Calculated properties

The neutral nitrogen vacancy in hexagonal Hf3N (P6_322) (supercell of 24 atoms, under hafnium-rich conditions) was studied in LDA+SOC (remark: doubtful: it includes the strain energy of another functional's geometry), where its formation enthalpy equals 0.5 eV.

A neutral Nb vacancy in NbPtPd4 (Cmmm) (36-atom cell, from the pure elements) was studied in r2SCAN meta-GGA, where its formation enthalpy equals 2.6 eV.

Within HSE06+D3(BJ), the neutral lead vacancy in trigonal La2PbI2 (P-3m1) (35-atom supercell, referenced to the pure elements) (remark: doubtful: it includes the strain energy of another functional's geometry) is found to have a formation enthalpy of 3.2 eV.

Within r2SCAN meta-GGA, the neutral tungsten vacancy in cubic HfW2O8 (P2_13) (W-rich conditions) is found to have a formation enthalpy of 13.1 eV.

The neutral iron vacancy in triclinic LaFeN3 (P-1) (Fe-rich conditions) was studied in r2SCAN meta-GGA, where its formation enthalpy equals 1.1 eV.

Within r2SCAN+rVV10, the neutral yttrium vacancy in rhombohedral Y8SiTe3Se3 (R-3m) (6c site (0, 0, 0.26), under Y-rich conditions) is found to have a formation enthalpy of 1.1 eV.

A neutral Se vacancy in AgCuGa2Se4 (I-4) (Se-rich) was studied in r2SCAN meta-GGA, where its formation enthalpy equals 2.4 eV.

Within r2SCAN meta-GGA, the neutral zinc vacancy in tetragonal Zn4BeS5 (I-4m2) (in the zinc-rich limit, 4e position at fractional coordinates 0, 0, 0.2) is found to have a formation enthalpy of 4.5 eV.

The neutral zinc vacancy (site 2 of 4) in trigonal Ta3MoZn8 (P3m1) (36-atom supercell, referenced to the pure elements) was studied in GGA-PBEsol, where its formation enthalpy equals 2.0 eV.

Within rVV10, the neutral tungsten vacancy in orthorhombic NbW2ReSe8 (Imm2) (24-atom supercell, referenced to the pure elements) is found to have a formation enthalpy of 3.8 eV.

The neutral nitrogen vacancy in monoclinic Sc2Hf3N4 (C2/m) (N-rich conditions) was studied in r2SCAN meta-GGA, where its formation enthalpy equals 4.3 eV.

Within r2SCAN meta-GGA, the neutral yttrium vacancy in orthorhombic YB2C (Pbam) (Y-rich conditions) is found to have a formation enthalpy of 4.0 eV.

Within r2SCAN+U, the neutral oxygen vacancy in orthorhombic Co2AlO4 (Imma) (O-rich conditions) is found to have a formation enthalpy of 4.8 eV.

A neutral Cs interstitial in CsKSeF6 (P312) (27-atom cell, from the pure elements) was studied in GGA-PBEsol, where its formation enthalpy equals -0.2 eV.

The neutral tantalum vacancy in cubic Ta3Sn (Pm-3n) (Ta-rich conditions) was studied in r2SCAN meta-GGA, where its formation enthalpy equals 2.2 eV.

The neutral rhodium vacancy in parkerite-type Rh3Bi2S2 (4g (0, 0.23, 0), rhodium-rich growth) was studied in r2SCAN meta-GGA, where its formation enthalpy equals 0.8 eV.

Within r2SCAN meta-GGA, the neutral magnesium vacancy in orthorhombic Y5Mg8Cu5 (Pmma) (Wyckoff position 2f at (0.25, 0.5, 0.54), in the Mg-rich limit) (remark: ends as Cu on Mg's site beside a vacancy of Cu) is found to have a formation enthalpy of 1.0 eV.

A neutral gallium-on-antimony antisite defect (next to 4 In) in triclinic ordered In0.75Ga0.25P0.25Sb0.75 (P1) (32-atom supercell, referenced to the pure elements) was studied in HSE06 hybrid DFT (remark: doubtful: it includes the strain energy of another functional's geometry), where its formation enthalpy equals 1.9 eV.

Within MACE-MPA-0 (machine-learned potential), a neutral Te vacancy in Ca2TeO5 (C2/c) (32-atom cell, from the pure elements) is found to have a formation enthalpy of 8.5 eV.

A neutral hafnium-on-zinc antisite defect in tetragonal HfPt9Zn2 (P4/mmm) (24-atom supercell, referenced to the pure elements) was studied in PET-MAD-S 1.6 (machine-learned potential), where its formation enthalpy equals -3.1 eV.

Within DFT-LDA, a neutral platinum-on-indium antisite defect (site 2 of 2) in tetragonal Ti12PtIn3 (P4/mmm) (32-atom supercell, referenced to the pure elements) (remark: doubtful: it includes the strain energy of another functional's geometry) is found to have a formation enthalpy of -0.9 eV.

Within r2SCAN meta-GGA, the neutral aluminum vacancy in tetragonal Pt2Al (I4/mmm) (supercell of 27 atoms, under aluminum-rich conditions) (remark: doubtful) is found to have a formation enthalpy of 2.7 eV.

The neutral yttrium vacancy (next to 3 C) in monoclinic Y6C2N (C2/m) (36-atom supercell, referenced to the pure elements) was studied in DFT-LDA (remark: doubtful: it includes the strain energy of another functional's geometry), where its formation enthalpy equals 3.7 eV.

Within r2SCAN+rVV10, a neutral nickel-on-cobalt antisite defect in monoclinic CoNi2Cu5 (Pm) (32-atom supercell, referenced to the pure elements) (remark: doubtful: it includes the strain energy of another functional's geometry) is found to have a formation enthalpy of -0.1 eV.